Computed values

amorphous Si81Ca19 oxynitride with 16% N / r2SCAN with HSE06's shift (remark: a learned potential made the glass) / computed Tauc gap: 5.77 eV / n at 633 nm: 1.604
BaZnO2 (P3121), interstitial Zn / HSE06 (remark: further charges may be stable) / transition level (+2/0) above E_v: 2.98 eV / transition level (+2/0) below E_c: 0.96 eV
ZrAuAl (No. 216), (001) in-plane biaxial strain of +1% / PBEsol on HSE06 bands + SOC / directionally averaged electron mobility at 300 K: 435.4 cm²/Vs / electron mobility μ_n (avg. in strained plane, T = 300 K): 443.5 cm²/Vs / out-of-plane component of the electron mobility μ_n under in-plane strain (300 K): 419.3 cm²/Vs / directionally averaged hole mobility at 300 K: 886.1 cm²/Vs / mean μ_p within the strained plane at T = 300 K: 789.2 cm²/Vs / hole mobility μ_h normal to the plane of strain at 300 K: 1080 cm²/Vs
CaY2HfAs4 (No. 10) / r2SCAN / Y 4d electron count per atom (filled states): 2.0 / Hf 5d electron count per atom (filled states): 2.7 / As 4s electron count per atom (filled states): 1.6 / band center ε_4s − E_F of occupied As states: -10.44 eV / As 4p electron count per atom (filled states): 4.1 / band center ε_4p − E_F of occupied As states: -2.34 eV
K3CeU2Se6 (C2/m) / r2SCAN+rVV10 / effective density of states at the valence band edge at 300 K: 4.2e+20 cm⁻³ / separation of the two highest valence bands in the VBM spin channel: 0.00 eV / absolute energy difference between the majority- and minority-spin VBMs: 2.19 eV
ordered Ta0.5Nb0.5Bi (No. 25), (010) in-plane biaxial strain of +2% / r2SCAN (remark: without LO-TO splitting) / top zone-centre optical mode: 200 cm⁻¹
La2Au3Sb (Fmmm) / r2SCAN / average La Bader charge: 1.65 e / average Au Bader charge: -0.89 e / average Sb Bader charge: -0.65 e
Nd(0001)/AlN(0001)A interface, lattice match 2 / r2SCAN+rVV10 / shortest nearest-neighbor distance across the interface: 2.37 Å / interfacial dipole shift: 0.246 eV
WSi2N4 on In2Se3-tet / r2SCAN+rVV10 with HSE06 band edges (remark: this method failed a lab check: barrier for holes) / E_v(In2Se3-tet) - E_v(WSi2N4): 0.211 eV
Ti5Co4Ag (No. 123) / r2SCAN / saturation magnetization: 0.39 T / spin polarization at the Fermi level: 62 %
Nb2WMo2 (No. 139) / PBEsol / frequency of the lowest Γ-point optical mode (negative values denote imaginary frequencies): 108.6 cm⁻¹ / ρ_ph(300 K) in the ab plane: 4.652 μΩ cm / phonon-limited resistivity along the c axis at 300 K: 5.869 μΩ cm / λ: 0.283 / conduction-electron mean free path at 300 K: 15.87 nm
Li4RhSnO6 (No. 5) / r2SCAN / absolute local spin moment on Rh including SOC: 0.53 μB
CaPt3Al5 (No. 62) / r2SCAN / average Ca Bader charge: 1.44 e / average Pt Bader charge: -3.61 e / average Al Bader charge: 1.88 e
Gd2Zn2SbAsO2 (No. 99) / r2SCAN / Sb quadrupolar coupling magnitude: 119 MHz / highest Sb NQR frequency: 35.6 MHz / electric field gradient (EFG) V_zz at arsenic nuclei: 0.03 ×10²¹ V/m² / asymmetry parameter of the electric field gradient at As: 0.00 / As quadrupolar coupling magnitude: 0.229 MHz / highest As NQR frequency: 0.115 MHz
KCdI2Br (No. 11) / r2SCAN+rVV10 / ΔE_hull: 38 meV atom⁻¹ / cohesion energy: 2.51 eV/atom / calculated density: 4.39 g/cc / E_form (SOC): -1.170 eV/atom
Ra2CrF6 (Cmce) / r2SCAN+U / absolute local spin moment on Cr including SOC: 3.06 μB / total m_s (with SOC): 4.00 μB per formula unit
rock-salt AgBr, holes / r2SCAN + SOC (remark: The undoped crystal's own electrons and holes change the coefficient by 10 μV/K or more up to 10¹⁸ per cm³ at 900 K, and the second set's often at heavier doping and lower temperature too. Those values hang on the gap, and on giving electrons and holes the same relaxation time. r2SCAN usually makes a gap too narrow. HSE06 gives these bands a gap of 1.92 eV) / S (600 K, doping 1e+18 cm⁻³): 779 uV/K / S (600 K, doping 1e+19 cm⁻³): 581 uV/K / S (600 K, doping 1e+20 cm⁻³): 386 uV/K / S (600 K, doping 1e+21 cm⁻³): 204 uV/K
Ru(CO)6(BF4)2 (No. 87) / r2SCAN+rVV10 / conduction-band density-of-states effective mass: 13 mₑ / effective DOS N_c (T = 300 K): 1.2e+21 cm⁻³ / splitting between the lowest and second-lowest conduction bands: 0.00 eV / hole effective mass: 13 mₑ / DOS effective mass m*_DOS (holes): 16 mₑ / effective density of states at the valence band edge at 300 K: 1.6e+21 cm⁻³
Ti2CoRh (P4/mmm) / r2SCAN / Co quadrupolar coupling magnitude: 16.0 MHz / highest Co NQR frequency: 3.43 MHz / electric field gradient (EFG) V_zz at rhodium nuclei: -2.80 ×10²¹ V/m² / asymmetry parameter of the electric field gradient at Rh: 0.00
Cs2TeI6 (No. 225), holes / HSE06 + SOC / S (300 K, doping 1e+18 cm⁻³): 658 uV/K / S (300 K, doping 1e+19 cm⁻³): 460 uV/K / S (300 K, doping 1e+20 cm⁻³): 265 uV/K / S (300 K, doping 1e+21 cm⁻³): 81 uV/K
OsOF4 (No. 19) / r2SCAN+rVV10 / formation enthalpy: -1.72 eV/atom
Ga4AlAs3N2 (No. 5), under 16 GPa pressure / HSE06 / cell volume per atom: 15.3 Å^3/atom
KTlGa2Cl8 (R-3) / r2SCAN+rVV10 / average K Bader charge: 0.88 e / average Tl Bader charge: 0.82 e / average Ga Bader charge: 1.65 e / average Cl Bader charge: -0.63 e
C13H9NO4 (No. 2) / r2SCAN+rVV10 / C–H nearest-neighbor distance: 1.08 Å / O–N nearest-neighbor distance: 1.24 Å / C–O nearest-neighbor distance: 1.34 Å / d_NN(C–C): 1.35 Å